Simulation summary

| Crystal | Symmetry | Theory | Result |
|---|---|---|---|
| CuAu4Zn4 | I4/mmm | r2SCAN meta-GGA | ⟨V_Bader⟩(Cu) 12.1 Å^3; ⟨V_Bader⟩(Au) 19.4 Å^3; ⟨V_Bader⟩(Zn) 11.8 Å^3 |
| La9Al3O2 | P-3m1 | r2SCAN meta-GGA | ⟨V_Bader⟩(La) 27.0 Å^3; ⟨V_Bader⟩(Al) 38.9 Å^3; ⟨V_Bader⟩(O) 12.0 Å^3 |
| Au6Zn3Ga | P21/m | r2SCAN meta-GGA | ⟨V_Bader⟩(Au) 19.8 Å^3; ⟨V_Bader⟩(Zn) 11.6 Å^3; ⟨V_Bader⟩(Ga) 13.0 Å^3 |
| C8H18BBr2NO2 | P-1 | r2SCAN+rVV10 | ⟨V_Bader⟩(C) 8.6 Å^3; ⟨V_Bader⟩(H) 6.5 Å^3; ⟨V_Bader⟩(B) 2.9 Å^3; ⟨V_Bader⟩(O) 14.9 Å^3; ⟨V_Bader⟩(N) 8.3 Å^3; ⟨V_Bader⟩(Br) 36.8 Å^3 |
| DyHoO2Te | P21/m | r2SCAN meta-GGA | ⟨V_Bader⟩(Dy) 15.0 Å^3; ⟨V_Bader⟩(Ho) 14.7 Å^3; ⟨V_Bader⟩(O) 13.6 Å^3; ⟨V_Bader⟩(Te) 43.3 Å^3 |
| tetragonal rutile VO2 | - | r2SCAN+U | ⟨V_Bader⟩(V) 6.8 Å^3; ⟨V_Bader⟩(O) 11.3 Å^3 |
| Rb4MgAs2 | R-3m | r2SCAN+rVV10 | ⟨V_Bader⟩(Rb) 34.7 Å^3; ⟨V_Bader⟩(Mg) 16.4 Å^3; ⟨V_Bader⟩(As) 67.3 Å^3 |
| SrNi4Au8 | I4/mmm | r2SCAN meta-GGA | ⟨V_Bader⟩(Sr) 16.2 Å^3; ⟨V_Bader⟩(Ni) 11.5 Å^3; ⟨V_Bader⟩(Au) 19.3 Å^3 |
| Cu2F3 | P-1 | r2SCAN+U | ⟨V_Bader⟩(Cu) 11.5 Å^3; ⟨V_Bader⟩(F) 13.3 Å^3 |
| Ag3Hf3S8 | R-3m | r2SCAN meta-GGA | ⟨V_Bader⟩(Ag) 20.5 Å^3; ⟨V_Bader⟩(Hf) 12.4 Å^3; ⟨V_Bader⟩(S) 26.2 Å^3 |
| C12H24MnN10O8 | P-1 | r2SCAN+rVV10 | ⟨V_Bader⟩(Mn) 10.3 Å^3; ⟨V_Bader⟩(C) 9.3 Å^3; ⟨V_Bader⟩(O) 19.0 Å^3; ⟨V_Bader⟩(N) 13.5 Å^3; ⟨V_Bader⟩(H) 3.2 Å^3 |
| Hf3Si | Pm-3n | r2SCAN meta-GGA | ⟨V_Bader⟩(Hf) 17.8 Å^3; ⟨V_Bader⟩(Si) 24.1 Å^3 |